Simulation summary

CsCl-type MgSc was studied in r²SCAN, where its unit cell volume equals 46.58 Å³, its number of atoms in the cell equals 2 and its volume per atom equals 23.29 Å³.